Calculated properties

PBEsol+DMFT at 600 K, paramagnetic run on MnTi₂O₄ (P4₁), double counting: following, bands: pbesol, kelvin: 600 finished: gap of the paramagnet by DMFT = 0.0 eV, paramagnet's largest lasting local moment along one axis by DMFT = 4.81 μB